| compound | space group | method | remark | total spin moment [μB/formula unit] |
|---|---|---|---|---|
| MgCdO2 | R-3m | r2SCAN meta-GGA | - | 0.00 |
| BaLuInTe4 | Pnma | r²SCAN+rVV10 | - | 0.00 |
| LiCo5O8 | F-43m | r²SCAN+U | - | 0.00 |
| HfMn2Si2 | I4/mmm | r2SCAN meta-GGA | - | 4.35 |
| RuTe2 | Pa-3 | r²SCAN+rVV10 | - | 0.00 |
| rock-salt NiO | - | LDA+U | not the ground state | 2.0 |
| Hf8Zr12O37S | P1 | r²SCANh | - | 0.00 |
| K2PdCl4 | P4/mmm | HSE06 hybrid DFT | - | 0.00 |